Ga₂Al₄AsBi₅ (P3m1, #156) | LDA | unit cell volume (12 atoms) 359.5 Å³
MgScAlO₄ (Imma, #74) | r2SCAN+D3(BJ) | volume of the unit cell 296.5 Å³ | number of formula units Z 4 | volume per atom 10.59 Å³
Cd₃PbS₃Te (P3m1, #156) | optB88-vdW | cell volume V (8 atoms) 250.4 Å³ | volume per atom 31.29 Å³
Sc₂CuAl (P4/mmm, #123) | AM05 | unit cell volume 71.41 Å³ | number of atoms in the cell 4 | volume per atom 17.85 Å³
Si (C2/m, #12) | r²SCAN | conventional cell volume (16 atoms) 334.5 Å³ | volume per atom 20.91 Å³
Al2SeS (P-3m1) | PBEsol+D3 | unit-cell volume (8 atoms) 179.9 Å³
WAlO₄ (Immm, #71) | PBEsol | unit-cell volume 489.4 Å³ | number of atoms in the cell 48
Ce₄Ni₁₅Al₅ (Cmmm, #65) | r²SCAN | unit cell volume (Z = 2) 684.0 Å³
LaPt₁₂B₆ (R3̄m, #166) | r²SCAN | unit cell volume (hexagonal axes, Z = 3) 840.1 Å³
Y₄GeTe₃ (Cmmm, #65) | r²SCAN | conventional cell volume (Z = 2) 457.4 Å³
SrAg2GeS4 (I222) | r²SCAN | unit cell volume (16 atoms) 362.0 Å³
Y₃Au₂ (Cmmm, #65) | r2SCAN+SOC | volume of the conventional unit cell (10 atoms) 265.6 Å³
Ca3Cd4 (I4/mmm) | PBE | unit cell volume 384.4 Å³ | number of formula units Z 2
Sc₂AuAl (P4/mmm, #123) | r²SCAN | unit cell volume 78.16 Å³ | number of atoms in the cell 4
TaV₅W₆ (Immm, #71) | PBEsol | unit-cell volume 350.1 Å³ | number of formula units Z 2
Mn2FePb (P4/mmm) | HSE06 (remark: doubtful) | unit cell volume (Z = 1) 73.32 Å³